DFT results

Formula	Space group	System	Functional	Result	expt.
iron monosilicide	Pm-3m, cubic	-	r²SCAN	ρ 6.87 g/cm3; formation energy ΔE_cp relative to the most competing phases 6 meV atom⁻¹; atomization energy per atom 4.94 eV/atom; electronic DOS g(E_F) 0.13 per eV per atom	FeSi (P213): density = 6.1 g/cm³
hexagonal InFeO3	-	-	r2SCAN+U	ρ 6.14 g/cm3	-
Tl3SI	P4/nmm, tetragonal	-	rev-vdW-DF2	ρ 7.11 g/cm3; formation energy ΔE_cp relative to the most competing phases 151 meV atom⁻¹	-
rubidium orthoborate	R-3c, rhombohedral	-	GGA-PBE	ρ 2.96 g/cm3; formation energy ΔE_cp relative to the most competing phases 35 meV atom⁻¹; atomization energy per atom 4.37 eV/atom	-
FeMnKF7	C2/c, monoclinic	-	r2SCAN+U	ρ 3.15 g/cm3	-
alphaII-vanadium oxyphosphate	-	-	r2SCAN+rVV10	ρ 3.51 g/cm3; formation energy ΔE_cp relative to the most competing phases -89 meV atom⁻¹; atomization energy per atom 5.72 eV/atom	-
MoMnKF6	F-43m, cubic	-	r²SCAN	ρ 3.55 g/cm3; atomization energy per atom 4.49 eV/atom	-
CuLiRb2Te2	P-4m2, tetragonal	-	r2SCAN+rVV10	ρ 4.62 g/cm3; formation energy ΔE_cp relative to the most competing phases 49 meV atom⁻¹; atomization energy per atom 2.99 eV/atom	-
GaSc3YN5	I4mm, tetragonal	-	GGA-PBEsol	ρ 5.200 g/cm3; mean nearest-neighbour (NN) spacing 2.147 Å; lattice parameter a 3.227 Å; cell parameter along the c axis 22.30 Å; average nearest-neighbor distance at the 6-coordinate Ga site 2.217 Å	-
LaCu2Si2	I4/mmm	-	GGA-PBEsol	ρ 6.454 g/cm3; mean nearest-neighbour (NN) spacing 2.551 Å; lattice parameter a 4.110 Å; cell parameter along the c axis 9.817 Å; average nearest-neighbor distance at the 4-coordinate Cu site 2.401 Å	a = 4.152, c = 9.932 Å (ThCr2Si2 type, powder, 300 K, X-ray diffraction)
ReCoCa2O6	P2_1/c, monoclinic	-	r2SCAN+U	ρ 6.06 g/cm3; formation energy ΔE_cp relative to the most competing phases -25 meV atom⁻¹	-
niobia	Cmm2, orthorhombic	spin-paired calculation	r²SCAN	ρ 4.50 g/cm3; atomization energy per atom 6.74 eV/atom	Nb2O5 (monoclinic): density = 4.6 g/cm³; Nb2O5 (phase not stated): cohesive energy = 6.79 eV per atom
Sr3Ba	Pm-3m, cubic	-	r²SCAN	ρ 2.80 g/cm3	-
Ag5K4O10	P2/m, monoclinic	-	r²SCAN	ρ 4.46 g/cm3; atomization energy per atom 3.06 eV/atom; electronic DOS g(E_F) 0.335 per eV per atom	-
PdRb2I5	C2/m, monoclinic	-	r2SCAN+rVV10	ρ 4.59 g/cm3; formation energy ΔE_cp relative to the most competing phases 56 meV atom⁻¹; atomization energy per atom 2.59 eV/atom	-
NiHoSb2	P4/nmm, tetragonal	-	r²SCAN	ρ 8.84 g/cm3; formation energy ΔE_cp relative to the most competing phases 71 meV atom⁻¹; electronic DOS g(E_F) 0.56 per eV per atom	-
KClF2	R-3m, rhombohedral	-	GGA-PBE	ρ 1.91 g/cm3; formation energy ΔE_cp relative to the most competing phases -70 meV atom⁻¹; atomization energy per atom 2.86 eV/atom	-
Sc2K3Sb3	C2/m, monoclinic	-	r²SCAN	ρ 3.23 g/cm3; formation energy ΔE_cp relative to the most competing phases 76 meV atom⁻¹; atomization energy per atom 3.08 eV/atom	-
MoAlI2Br4	Pmc2_1, orthorhombic	-	r2SCAN+U+rVV10	ρ 4.31 g/cm3; formation energy ΔE_cp relative to the most competing phases 33 meV atom⁻¹	-
rubidium nickel trichloride	Pm-3m, cubic	-	GGA-PBE	ρ 3.61 g/cm3; formation energy ΔE_cp relative to the most competing phases 59 meV atom⁻¹; atomization energy per atom 3.13 eV/atom	-
AlScMgO4	R3m, rhombohedral	-	r²SCAN	ρ 3.54 g/cm3; formation energy ΔE_cp relative to the most competing phases 54 meV atom⁻¹; atomization energy per atom 6.33 eV/atom	-
Zn2MoO4(TeO3)	P21	-	r²SCAN	ρ 4.96 g/cm3; formation energy ΔE_cp relative to the most competing phases -9 meV atom⁻¹; atomization energy per atom 4.49 eV/atom	density = 4.978 g/cm³ (monoclinic, from X-ray cell)
ZnLi2SiS4	Pmn2_1, orthorhombic	-	r²SCAN	ρ 2.53 g/cm3; formation energy ΔE_cp relative to the most competing phases 11 meV atom⁻¹; atomization energy per atom 3.81 eV/atom	-
BeCsF3	Pnma, orthorhombic	-	r²SCAN	ρ 3.61 g/cm3; formation energy ΔE_cp relative to the most competing phases -1 meV atom⁻¹; atomization energy per atom 4.81 eV/atom	-